Calculations on LaRhIn5(101) (#123) (terminated by half a layer of La over In) with r2SCAN yield a surface energy of 1.01 J/m2.